Simulation summary

[r2SCAN meta-GGA] La3Pd4Ge2Si2 in Immm, orthorhombic: mean Bader basin volume (La) = 21.9 Å³, mean Bader basin volume (Pd) = 21.6 Å³, mean Bader basin volume (Ge) = 17.9 Å³, mean Bader basin volume (Si) = 21.6 Å³